{"formula": "Pt₃MnSr₂As₄", "sg": "P4̄m2", "xc": "HSE06", "computed band gap [eV]": 0.00}